Calculated properties

Formula; Symmetry; Theory; Net moment [μB/formula unit]
KPt2Ge2; C2/c; DFT-r2SCAN; 0.00